Simulation summary

ZrIn3 (Pm-3m); PBEsol; unit cell volume 87.32 Å³; number of formula units Z 1; volume per atom 21.83 Å³
Tl3LaO6 (P21/m); r2SCAN; unit-cell volume 287.6 Å³; number of formula units Z 2
TaMo6 (Fmmm); HSE06; unit cell volume (Z = 4) 440.9 Å³; volume per atom 15.75 Å³
Sc3GaO (Pm-3m); r²SCAN+rVV10; cell volume 80.90 Å³; number of formula units Z 1
C5Si3 (Cm); GFN1-xTB (tight binding); unit cell volume 155.1 Å³; number of atoms in the cell 16
AlGaV2O8 (C2/m); SevenNet-l3i5 (machine-learned potential); conventional cell volume 281.2 Å³; number of atoms in the cell 24
Ag2GaAlO4 (C2/m); r2SCAN; cell volume V 183.8 Å³; number of formula units Z 2; volume per atom 11.49 Å³
W3Ta2Mo7 (Immm); HISS; unit-cell volume 378.6 Å³; number of formula units Z 2
LiScSe2 (P3m1); r²SCAN+rVV10; unit cell volume 88.68 Å³; number of atoms in the cell 4; volume per atom 22.17 Å³
SrMo2Si2C (P4/mmm); BLYP; cell volume 104.7 Å³; number of formula units Z 1
hexagonal La2O3; HSE06; volume of the conventional unit cell (5 atoms) 81.65 Å³; volume per atom 16.33 Å³
EuZn2Si2 (I4/mmm); r2SCAN; unit-cell volume 181.8 Å³; number of formula units Z 2